DFT results

Task: estimate the TASK result for zinc-blende ZnS (uniaxial strain ∥ [001]: +3%, transverse dimensions constant).
Answer: hole effective mass (harmonic mean over directions) 0.466 m0
In experiments on unstrained ZnS (zincblende, F-43m), the hole mass is 0.59 m_e (300 K).

Q: What does DFT-PBE give for orthorhombic Fe₃Co₈Ga [No. 71]?
A: The formation enthalpy is -0.04 eV/atom.

Task: estimate the DFT-PBEsol result for hexagonal Ti₆PdSb₂ [No. 189].
Answer: formation enthalpy -0.47 eV/atom

Task: estimate the DFT-PBEsol result for cubic La₄PSe₃ [No. 221].
Answer: transverse wave speed c_T in a polycrystalline solid 2.553 km s⁻¹ and Debye temperature from elastic wave velocities 282.1 K

Task: estimate the DFT-r2SCAN result for orthorhombic CaAuZn [No. 62] (wavelength: 633, thickness: 10).
Answer: chroma C* 6, solar absorptance of a flat surface 32 %, T_vis (10 nm film) 27 % and spectral width of the hyperbolic region 0.00 eV

Q: What does DFT-r2SCAN give for tetragonal CoPdAs [No. 129]?
A: The D_calc is 9.71 g cm⁻³, the cohesive energy (E_coh) is 4.18 eV/atom and the DOS(E_F) is 0.188 per eV per atom.

Q: What does PET-OMat-S (machine-learned potential) give for trigonal Ag₃Bi₂PS₆ [No. 164]?
A: The lowest zone-centre optic mode frequency (negative when imaginary) is -246.8 1/cm.

Q: What does DFT-HSE06 give for ZnTe [F-43m] (-1% biaxial strain in the (110) plane)?
A: The calculated lowest direct band-gap energy E_dir is 2.277 eV.
In the lab, unstrained ZnTe (cubic, F-43m) shows a band gap of 2.25 eV (300 K).